r2SCAN gives B4Li6O9 (space group #14) a bulk modulus of 59 GPa.
r2SCAN predicts that CuGaZn3 (space group #63) has a bulk modulus of 92 GPa.
r2SCAN predicts that ordered PtGe0.75Si0.25 (space group #6) has a bulk modulus of 164 GPa.
r2SCAN gives SrGe(AsO4)2 (space group C2/m) a bulk modulus of 74 GPa.
r²SCAN+U predicts that BaLi2MnO8V2 (space group #147) has a bulk modulus of 84 GPa.
PBEsol predicts that AlCaSr2 (space group #99) has a bulk modulus of 20 GPa.
r2SCAN gives CuF6Pt (space group #2) a bulk modulus of 45 GPa.
r²SCAN+rVV10 gives BaCu2SSe3Sn (space group #1) a bulk modulus of 38 GPa.
LDA predicts that B2 MoW (space group Pm-3m) (1 + 1 superlattice) has a bulk modulus of 315 GPa.
r2SCAN gives GaHfRh (space group #189) a bulk modulus of 162 GPa.
r2SCAN gives EuPt2 (space group #227) a bulk modulus of 146 GPa.
r2SCAN predicts that CaGa3Pd4Sr2 (space group #115) has a bulk modulus of 70 GPa.
r2SCAN gives SnV2O6 (space group P-31m) a bulk modulus of 225 GPa.
r2SCAN predicts that Ag4CaMg3 (space group #123) has a bulk modulus of 59 GPa.
r2SCAN predicts that AgBa4Ir (space group #15) has a bulk modulus of 14 GPa.
r2SCAN gives Fe3GaNi12 (space group #123) a bulk modulus of 208 GPa.
r2SCAN predicts that BiCaO6Rh2 (space group #146) has a bulk modulus of 154 GPa.
r²SCAN+rVV10 predicts that C7H14NNaO9P2 (space group #2) has a bulk modulus of 27 GPa.
r²SCAN+U gives BaV(PO4)2 (space group C2/m) a bulk modulus of 69 GPa.
r²SCAN+U gives Sr3Ti2NbO9 (space group P-3m1) a bulk modulus of 186 GPa.
r2SCAN gives Cu5Au4Zn (space group C2/m) a bulk modulus of 154 GPa.
r2SCAN predicts that MnSiTi (space group #62) has a bulk modulus of 130 GPa.
r2SCAN predicts that ordered LiGa0.75Al0.25Ge (space group #121) has a bulk modulus of 59 GPa.
r2SCAN gives Pt5Te4 (space group #14) a bulk modulus of 124 GPa.